First-principles data

formula & symmetry & system & method & result \\
\hline
VGaF6 & R-3 & +2.25% (0001) biaxial strain & TM & volume per atom 11.9 Å^3/atom \\
Ag4Bi3GeTe8 & R-3m & - & r2SCAN+rVV10 & unscreened Drude plasma frequency ħω_p 2.60 eV; lowest of the three principal unscreened plasma energies 2.48 eV; energy of the lowest plasmon mode 15.20 eV; α_s (opaque sample) 39 %; visible light transmittance of a 10 nm film 6 %; spectral extent of optical hyperbolicity 0.00 eV \\
B6As & R-3m & at a temperature of 600 K & r²SCAN & phononic part of the thermal conductivity for heat flow along the crystallographic a axis 50 W/(m K); κ_lat (b axis) 50 W/(m K); κ_L along c 41 W/(m K) \\
C7H8ClCuN3O2 & P-1 & - & r2SCAN+rVV10 & Cu 3d electron count per atom (filled states) 9.3; normalized first moment of the occupied Cu 3d projected density of states about the VBM -2.19 eV; C 2p electron count per atom (filled states) 2.5; normalized first moment of the occupied C 2p projected density of states about the VBM -5.59 eV; O 2p electron count per atom (filled states) 4.7; normalized first moment of the occupied O 2p projected density of states about the VBM -3.41 eV \\